According to HSE06 hybrid DFT, Ca3Sn2PbTe6 (C2/m) (-0.5% biaxial strain in the (001) plane) has a distance from Te to its farthest first-shell neighbor of 3.246 Å and a strain along the (001) plane normal of 0.307 %.